DFT results

* Hf3RhC (Cmcm): r²SCAN unscreened Drude plasma energy 2.80 eV, minimum unscreened ħω_p over polarizations 2.09 eV, lowest plasmon frequency 15.74 eV, −Re(ε)/Im(ε) at a wavelength of 633 nm 0.06, total solar absorptance of an opaque surface 44 %, visible light transmittance of a 10 nm film 27 %
* monoclinic Ca3MgGa16 (No. 6): GGA-PBEsol density of states N(E) averaged over approximately EF ± 0.4 eV 0.221 states/eV per atom
* trigonal InCdVBr6 (No. 149), at the lattice parameters of InMnVBr6: r²SCAN lowest zone-centre optic mode frequency (negative when imaginary) 25.51 cm^-1
* cubic TaCo2Al (No. 225), (001) biaxial strain, ε = -2.25%: EAM (force field) lowest zone-centre optic mode frequency (negative when imaginary) 175.8 cm^-1